DFT results

- tetragonal LiCuGa₂Te₄ (I4̄): r2SCAN (remark: doubtful: it includes the strain energy of another functional's geometry) energy of mixing from LiGaTe2 and CuGaTe2 in the I-42d structure 10.14 meV/atom